At the r²SCAN level, Pd<sub>6</sub>SbSiSr<sub>2</sub> (C2/m) shows an electric field gradient V<sub>zz</sub> at Sb of 9.75 ×10²¹ V/m², an asymmetry parameter of the electric field gradient at Sb of 0.32, a modulus of the antimony nuclear quadrupole coupling e²Qq/h of 128 MHz and a highest-frequency Sb NQR line of 37.7 MHz.
At the r²SCAN+rVV10 level, CaYBiSe4 (P2/m) shows an electric field gradient V<sub>zz</sub> at Bi of 14.2 ×10²¹ V/m², an asymmetry parameter of the electric field gradient at Bi of 0.09, a modulus of the bismuth nuclear quadrupole coupling e²Qq/h of 145 MHz and a highest-frequency Bi NQR line of 24.1 MHz.
According to r²SCAN, layered perovskite Li<sub>2</sub>O<sub>7</sub>SrTa<sub>2</sub> (Cmcm) has an electric field gradient V<sub>zz</sub> at Li of 0.16 ×10²¹ V/m², an asymmetry parameter of the electric field gradient at Li of 0.60, a modulus of the lithium nuclear quadrupole coupling e²Qq/h of 0.154 MHz, a highest-frequency Li NQR line of 0.082 MHz, an electric field gradient V<sub>zz</sub> at Sr of -2.50 ×10²¹ V/m² and an asymmetry parameter of the electric field gradient at Sr of 0.59.
At the r²SCAN level, GaO<sub>6</sub>ScTe (P-31c) shows an electric field gradient V<sub>zz</sub> at Sc of -0.56 ×10²¹ V/m², an asymmetry parameter of the electric field gradient at Sc of 0.00, a modulus of the scandium nuclear quadrupole coupling e²Qq/h of 2.98 MHz, a highest-frequency Sc NQR line of 0.638 MHz, an electric field gradient V<sub>zz</sub> at Ga of 2.11 ×10²¹ V/m² and an asymmetry parameter of the electric field gradient at Ga of 0.00.
According to r²SCAN, hP16-WB3 (P63/mmc) has an electric field gradient V<sub>zz</sub> at B of 0.68 ×10²¹ V/m², an asymmetry parameter of the electric field gradient at B of 0.34, a modulus of the boron nuclear quadrupole coupling e²Qq/h of 0.663 MHz and a highest-frequency B NQR line of 0.338 MHz.
At the r²SCAN level, GaIr<sub>2</sub>Mg<sub>3</sub>Y<sub>3</sub> (P-62m) shows an electric field gradient V<sub>zz</sub> at Y of 5.36 ×10²¹ V/m², an asymmetry parameter of the electric field gradient at Y of 0.92, an electric field gradient V<sub>zz</sub> at Mg of -0.60 ×10²¹ V/m², an asymmetry parameter of the electric field gradient at Mg of 0.67, a modulus of the magnesium nuclear quadrupole coupling e²Qq/h of 2.88 MHz and a highest-frequency Mg NQR line of 0.806 MHz.
According to r²SCAN, CaRh<sub>6</sub>Y<sub>5</sub> (Immm) has an electric field gradient V<sub>zz</sub> at Ca of -0.15 ×10²¹ V/m², an asymmetry parameter of the electric field gradient at Ca of 0.25, a modulus of the calcium nuclear quadrupole coupling e²Qq/h of 0.152 MHz and a highest-frequency Ca NQR line of 0.032 MHz.
At the r²SCAN level, ClH<sub>3</sub>Mg<sub>2</sub>O<sub>3</sub> (Pnma) shows an electric field gradient V<sub>zz</sub> at Cl of 1.69 ×10²¹ V/m², an asymmetry parameter of the electric field gradient at Cl of 0.33, a modulus of the chlorine nuclear quadrupole coupling e²Qq/h of 3.33 MHz and a highest-frequency Cl NQR line of 1.69 MHz.
According to r²SCAN, In<sub>3</sub>SeZr<sub>5</sub> (P6<sub>3</sub>/mcm) has an electric field gradient V<sub>zz</sub> at In of 7.71 ×10²¹ V/m², an asymmetry parameter of the electric field gradient at In of 0.40, a modulus of the indium nuclear quadrupole coupling e²Qq/h of 144 MHz, a highest-frequency In NQR line of 23.7 MHz, an electric field gradient V<sub>zz</sub> at Se of -7.44 ×10²¹ V/m² and an asymmetry parameter of the electric field gradient at Se of 0.00.
At the r²SCAN level, MgO<sub>6</sub>TeV (P-31c) shows an electric field gradient V<sub>zz</sub> at Mg of 0.92 ×10²¹ V/m², an asymmetry parameter of the electric field gradient at Mg of 0.59, a modulus of the magnesium nuclear quadrupole coupling e²Qq/h of 4.41 MHz, a highest-frequency Mg NQR line of 1.25 MHz, an electric field gradient V<sub>zz</sub> at V of 5.97 ×10²¹ V/m² and an asymmetry parameter of the electric field gradient at V of 0.18.
According to r²SCAN, IrPdSr<sub>4</sub> (C2/c) has an electric field gradient V<sub>zz</sub> at Pd of 2.80 ×10²¹ V/m², an asymmetry parameter of the electric field gradient at Pd of 0.94, a modulus of the palladium nuclear quadrupole coupling e²Qq/h of 44.7 MHz and a highest-frequency Pd NQR line of 11.9 MHz.
At the r²SCAN level, CaPb(BO3)2 (R-3) shows an electric field gradient V<sub>zz</sub> at B of 2.70 ×10²¹ V/m², an asymmetry parameter of the electric field gradient at B of 0.00, a modulus of the boron nuclear quadrupole coupling e²Qq/h of 2.65 MHz, a highest-frequency B NQR line of 1.33 MHz, an electric field gradient V<sub>zz</sub> at O of 7.74 ×10²¹ V/m² and an asymmetry parameter of the electric field gradient at O of 0.99.